First-principles data

Calculations on orthorhombic Ag$_6$Al$_6$Sc in Immm with r²SCAN yield an energy above the ground-state hull of 53 meV atom⁻¹, an E$_{coh}$ per atom of 3.43 eV/atom, a density of states at the Fermi energy of 0.27 per eV per atom, a bare electronic specific heat coefficient γ of 8.3 mJ/(mol K²) and a theoretical density of 6.43 g/cm3.